DFT results

compound, space group, functional, result
CuLaBaS3, Pnma, DFT-r2SCAN, electron effective mass me* along the b direction 0.51 m0; electron mass parallel to the a-axis 1.0 m0; electron effective mass along c 1.8 m0
NpCu2Cs2Te4, C2/m, r2SCAN+rVV10, electron effective mass me* at 3° from a 1.4 m0; electron effective mass me* along the b direction 5.5 m0; electron effective mass at 3° from c* 10 m0